Formula; Symmetry; System; Theory; Result
InAsS3; Pnma; Dy on In's site, in the growth that favours it most; r²SCAN+rVV10 with HSE06 band edges; "formation energy with Fermi level at valence band top (charge +2) 0.12 eV; formation energy with Fermi level at valence band top (charge 0) 0.59 eV"
trigonal LaY2NC2; P-3m1; -; PET-OMAD-S (machine-learned potential); lowest optical phonon at the zone centre (negative if imaginary) 77.99 cm⁻¹
trigonal BaScHO2; P3221; -; r²SCAN shifted to the HSE06 gap; "refractive index at 589 nm (across c) 2.05; refractive index at 589 nm (along c) 2.09"
orthorhombic ScAlSn; Cmcm; -; r²SCAN; "quadrupole coupling size (Al) 6.46 MHz; highest NQR line (Al) 1.74 MHz; field gradient Vzz (Sn) -8.95 ×10²¹ V/m²; field gradient's asymmetry (Sn) 0.84"